DFT results

1. Ga12PdY4 [Im-3m]: r²SCAN heat of formation -0.64 eV per atom
2. NiLaBN [P4/nmm]: r²SCAN heat of formation -1.04 eV per atom
3. Tl2OHCl [P2_1/m]: r²SCAN heat of formation -0.98 eV per atom
4. Mg2Zr7Pt [P4/mmm]: r²SCAN heat of formation -0.19 eV per atom